Computed values

* Sc-Ru-Ga compound ScRu₅Ga₆ [Immm, No. 71]: r2SCAN D(EF) 0.43 per eV per atom
* Ba-Au-In compound BaAuIn₄ [Cmcm, No. 63]: r2SCAN D(EF) 0.29 per eV per atom
* cesium cobalt iron fluoride (Cs₂Co₃FeF₁₂) [R-3m, No. 166]: r2SCAN+U D(EF) 0.14 per eV per atom
* Ca-Pt-Al compound CaPt₂Al₃ [C2/m, No. 12]: r2SCAN D(EF) 0.40 per eV per atom
* Nb12PdAl3 [Pmmm]: r2SCAN D(EF) 1.21 per eV per atom
* Ta-Rh-Pt compound TaRh₂Pt₃ [Fddd, No. 70]: r2SCAN D(EF) 0.84 per eV per atom
* thallium strontium cerium selenide (Tl₃Sr₂CeSe₆) [C2/m, No. 12]: r2SCAN+rVV10 D(EF) 0.58 per eV per atom
* gold titanium sulfide (AuTi₄S₈) [F-43m, No. 216]: r2SCAN D(EF) 0.50 per eV per atom
* Na2CeHfSe4 [P2/m]: r2SCAN+rVV10 D(EF) 0.42 per eV per atom
* YRuSi2 [P21/m]: r2SCAN D(EF) 0.37 per eV per atom
* Sc-Pd-Zn compound Sc₃Pd₂Zn₉ [Immm, No. 71]: r2SCAN D(EF) 0.51 per eV per atom
* barium nickel bismuth nitride (Ba₂NiBiN) [P4/mmm, No. 123]: r2SCAN+rVV10 D(EF) 0.33 per eV per atom
* quaternary Heusler AlCoCrFe: r2SCAN D(EF) 0.15 per eV per atom
* Hf-Ti-W compound HfTiW [Imma, No. 74]: r2SCAN D(EF) 1.57 per eV per atom
* Hf2Al6Si [C2/m]: r2SCAN D(EF) 0.41 per eV per atom
* Bi₃Sb₂Te₂ [C2/m, No. 12]: r2SCAN+rVV10 D(EF) 0.25 per eV per atom
* Ca4Ag3Si [R-3m]: r2SCAN D(EF) 0.44 per eV per atom
* yttrium rhodium indium boride (Y₂Rh₅InB₂) [P4/mbm, No. 127]: r2SCAN D(EF) 0.31 per eV per atom
* Nb-Rh-Ir compound Nb₁₄RhIr [Cmmm, No. 65]: r2SCAN D(EF) 0.85 per eV per atom
* neodymium iridium boride (NdIr₄B₄) [P4₂/n, No. 86]: r2SCAN D(EF) 0.26 per eV per atom
* La2Ni3GaGe4 [P-4m2]: r2SCAN D(EF) 0.43 per eV per atom
* cobalt telluride (CoTe₂) [P6₃mc, No. 186]: r2SCAN+rVV10 D(EF) 0.44 per eV per atom
* lanthanum copper aluminum germanide (LaCuAl₄Ge₂) [R-3m, No. 166]: r2SCAN D(EF) 0.18 per eV per atom
* strontium palladium silicide (SrPd₄Si₁₂) [Im-3, No. 204]: r2SCAN D(EF) 0.47 per eV per atom